Na3Sr3Bi2Sb [P-62m] / r2SCAN+rVV10 / hole mass (in the ab plane): 1.4 m_e / hole mass (along c): 0.16 m_e
NaY2OsO6 [P21/c] / PBEsol+U / electronic permittivity: 5.12 / ionic permittivity: 15.3 / refractive index: 2.26 / birefringence: 0.088 / reflectance below the gap: 0.150 / electronic polarisability: 16.8 Å³ per formula unit
BeSnPBi [Cc] / HSE06 hybrid DFT / volume: 24 Å³ per atom
PrHfO3F [Fd-3m] / r2SCAN meta-GGA (remark: 4f moments left out) / magnetic moment: 0.0 μB per atom
C14H14N2O [P-1] / r2SCAN+rVV10 / elastic constant (C45): -0.9 GPa / elastic constant (C46): 0.4 GPa / elastic constant (C56): 1.3 GPa
CrMnPt2 [Pmmm] / r2SCAN meta-GGA / field gradient Vzz (Cr): 1.32 ×10²¹ V/m² / field gradient's asymmetry (Cr): 0.15 / quadrupole coupling size (Cr): 4.79 MHz / highest NQR line (Cr): 2.40 MHz / field gradient Vzz (Mn): -1.62 ×10²¹ V/m²
Fe2Co2Al7 [C2/m] / r2SCAN+SOC / spin magnetisation: 0.41 T
Sr2BiV3O11 [P-1], (100) surface, ending in half a plane of O over O, half a plane of O and V, from the bulk band edges / r2SCAN meta-GGA / surface ionization energy: 7.4 eV